Calculated properties

| compound | method | unit cell volume [Å³] | number of formula units Z | volume per atom [Å³] |
|---|---|---|---|---|
| AlB2-type BaGa2 | r2SCAN+rVV10 | 85.14 | 1 | 28.38 |